{"compound": "Ge5Si", "space_group": "Imm2", "method": "PBE", "cell volume V (Z = 2) [Å³]": 279.6}
{"compound": "B5C2", "space_group": "P21/c", "method": "r2SCAN", "cell volume V [Å³]": 197.4, "number of atoms in the cell": 28}
{"compound": "Na8GdGa4AlGe6O24(BH4)2", "space_group": "P-4", "method": "r2SCAN", "volume of the unit cell (54 atoms) [Å³]": 769.0, "volume per atom [Å³]": 14.24}
{"compound": "Ta4Pt2CoNiCu4Al4", "space_group": "I-42m, no. 121", "method": "HSEsol", "unit cell volume (Z = 2) [Å³]": 443.8}